Simulation summary

With r²SCAN, we obtain for Zr7Co3 in P6_3mc a hull distance of 29 meV/atom, an E_coh of 5.56 eV atom⁻¹, an electronic density of states at the Fermi level N(EF) of 0.87 per eV per atom, an unrenormalised electronic heat capacity coefficient of 20.5 mJ/(mol K²) and a density ρ of 7.05 g cm⁻³.

With r²SCAN, we obtain for CoIr5Al6 in Cmmm a hull distance of 0.0 meV/atom, an E_coh of 6.13 eV atom⁻¹, an electronic density of states at the Fermi level N(EF) of 0.17 per eV per atom, an unrenormalised electronic heat capacity coefficient of 4.9 mJ/(mol K²), a density ρ of 12.43 g cm⁻³ and a heat of formation with spin-orbit effects included of -0.948 eV atom⁻¹.

Calculations on VP5O15 in P2_1/m with r2SCAN+rVV10 yield a hull distance of 106 meV/atom, an E_coh of 5.28 eV atom⁻¹, an electronic density of states at the Fermi level N(EF) of 0.29 per eV per atom, an unrenormalised electronic heat capacity coefficient of 14.3 mJ/(mol K²) and a density ρ of 2.59 g cm⁻³.

With r²SCAN, we obtain for Y7NiS5 in Cmcm a hull distance of 11 meV/atom, an E_coh of 5.52 eV atom⁻¹, an electronic density of states at the Fermi level N(EF) of 0.47 per eV per atom, an unrenormalised electronic heat capacity coefficient of 14.3 mJ/(mol K²) and a density ρ of 4.82 g cm⁻³.

Calculations on La2AgSi3 in Imm2 with r²SCAN yield a hull distance of 23 meV/atom, an E_coh of 4.84 eV atom⁻¹, an electronic density of states at the Fermi level N(EF) of 0.49 per eV per atom, an unrenormalised electronic heat capacity coefficient of 7.02 mJ/(mol K²) and a density ρ of 5.77 g cm⁻³.

Calculations on MgHfCu2 in Fm-3m with r²SCAN yield a hull distance of 9 meV/atom, an E_coh of 4.11 eV atom⁻¹, an electronic density of states at the Fermi level N(EF) of 0.40 per eV per atom, an unrenormalised electronic heat capacity coefficient of 3.80 mJ/(mol K²), a density ρ of 8.76 g cm⁻³ and a heat of formation with spin-orbit effects included of -0.145 eV atom⁻¹.

Calculations on ZrCuSn in P6_3/mmc with r²SCAN yield a hull distance of 20 meV/atom, an E_coh of 4.69 eV atom⁻¹, an electronic density of states at the Fermi level N(EF) of 0.33 per eV per atom, an unrenormalised electronic heat capacity coefficient of 2.31 mJ/(mol K²), a density ρ of 8.14 g cm⁻³ and a heat of formation with spin-orbit effects included of -0.413 eV atom⁻¹.

With r²SCAN, we obtain for ScTaAl in P4/nmm a hull distance of 95 meV/atom, an E_coh of 5.44 eV atom⁻¹, an electronic density of states at the Fermi level N(EF) of 0.50 per eV per atom, an unrenormalised electronic heat capacity coefficient of 3.54 mJ/(mol K²), a density ρ of 6.95 g cm⁻³ and a heat of formation with spin-orbit effects included of -0.242 eV atom⁻¹.